Computed values

r2SCAN+rVV10 and r2SCAN predicts that monoclinic ZnCdTeSe in Cc, monoclinic has an elastic modulus c11 of 85.1 GPa, an elastic modulus c12 of 31.1 GPa, an elastic modulus c13 of 45.6 GPa, an elastic modulus c22 of 85.0 GPa, an elastic modulus c23 of 45.6 GPa and an elastic modulus c33 of 67.2 GPa. r2SCAN+rVV10 predicts that triclinic N4H14S2O8 in P-1, triclinic has an elastic modulus c24 of 10.5 GPa, an elastic modulus c25 of 0.8 GPa, an elastic modulus c26 of 5.7 GPa, an elastic modulus c34 of 0.9 GPa, an elastic modulus c35 of 3.4 GPa and an elastic modulus c36 of -0.5 GPa.